Computed values

| Compound | Space group | Theory | Remark | Result |
|---|---|---|---|---|
| pyrite-type MgSe2 | Pa-3 | WC | - | volume of the conventional unit cell (12 atoms) 272.6 Å³ |
| tetragonal CdGa2SnSb4 | I-4, #82 | r2SCAN+rVV10 | - | unit cell volume 500.3 Å³; number of formula units Z 2; volume per atom 31.27 Å³ |
| cubic Bi4Fe3O12 | I-43d, #220 | r2SCAN+U | - | cell volume (76 atoms) 1092 Å³ |
| Cs2NiFe(CN)6 | Fm-3m | r²SCAN | - | cell volume V (Z = 4) 1065 Å³ |
| tetragonal Ti2NiIn | P4/mmm, #123 | r²SCAN | - | volume of the unit cell (4 atoms) 64.96 Å³; volume per atom 16.24 Å³ |
| tetragonal RhPtAl2 | P4/mmm, #123 | LDA | - | cell volume V 53.95 Å³; number of atoms in the cell 4 |
| hexagonal InAlS3 | P61, #169 | r²SCAN | - | unit cell volume (30 atoms) 714.6 Å³; volume per atom 23.82 Å³ |
| TlPbErCl6 | P-31c | r2SCAN+rVV10 | - | unit cell volume 576.7 Å³; number of formula units Z 2 |
| LaY4Cd5 | P4/mmm | PBEsol | - | unit cell volume 256.9 Å³; number of atoms in the cell 10; volume per atom 25.69 Å³ |
| orthorhombic KO8 | F222, #22 | PBEsol | - | conventional cell volume 548.0 Å³; number of atoms in the cell 36 |
| trigonal Hf2Zr2S3Se5 | P3m1, #156 | PBE+D3(BJ) | - | unit cell volume 279.5 Å³; number of formula units Z 1 |
| trigonal NiCuAl3 | P-3m1, #164 | EAM (force field) | - | volume of the unit cell 158.5 Å³; number of atoms in the cell 10 |
| hexagonal FeCN2 | P63/mmc, #194 | r²SCAN | not the ground state | cell volume 82.60 Å³; number of atoms in the cell 8 |
| In2PAs | P-4m2 | PBEsol | - | volume of the conventional unit cell 106.9 Å³; number of atoms in the cell 4 |
| SiC | Imm2 | PBE | - | unit cell volume 214.3 Å³; number of formula units Z 10 |
| CuGaGeS4 | P2 | r2SCANh | - | unit-cell volume (14 atoms) 284.2 Å³; volume per atom 20.30 Å³ |